Simulation summary

V6Ni16Si7 (Fm-3m) / r²SCAN / average self-force constant of V 97 N/m / average self-force constant of Ni 193 N/m / average self-force constant of Si 217 N/m
PtY₂N₂ (I4/mmm, #139) / r²SCAN / average self-force constant of Y 193 N/m / average self-force constant of Pt 164 N/m / average self-force constant of N 189 N/m
BiFe2InO6 (R3) / r2SCAN+U / average self-force constant of Bi 181 N/m / average self-force constant of Fe 230 N/m / average self-force constant of In 223 N/m / average self-force constant of O 163 N/m
Ba₄TeS₃ (Cmmm, #65) / r2SCAN+rVV10 / average self-force constant of Ba 69 N/m / average self-force constant of Te 78 N/m / average self-force constant of S 53 N/m
Ni₂CaSi₂ (I4/mmm, #139) / r²SCAN / average self-force constant of Ca 98 N/m / average self-force constant of Ni 135 N/m / average self-force constant of Si 161 N/m
CuCo2O4 (Imma) / r2SCAN+U / average self-force constant of Cu 308 N/m / average self-force constant of Co 344 N/m / average self-force constant of O 241 N/m
La4Ge3 (I-43d) / r²SCAN / average self-force constant of La 77 N/m / average self-force constant of Ge 73 N/m
LiMoO₆P (P2₁/c, #14) / r²SCAN / average self-force constant of Li 48 N/m / average self-force constant of Mo 797 N/m / average self-force constant of P 981 N/m / average self-force constant of O 333 N/m
Zr₄O₅N₂ (I4cm, #108) / r²SCAN / average self-force constant of Zr 308 N/m / average self-force constant of O 207 N/m / average self-force constant of N 253 N/m
YbClF (P4/nmm) / r²SCAN / average self-force constant of Yb 103 N/m / average self-force constant of Cl 66 N/m / average self-force constant of F 91 N/m
MgV₂O₁₀P₂ (C2/m, #12) / r2SCAN+U / average self-force constant of Mg 189 N/m / average self-force constant of V 507 N/m / average self-force constant of P 987 N/m / average self-force constant of O 347 N/m
LaBO₃ (Pnma, #62) / r²SCAN / average self-force constant of La 181 N/m / average self-force constant of B 635 N/m / average self-force constant of O 299 N/m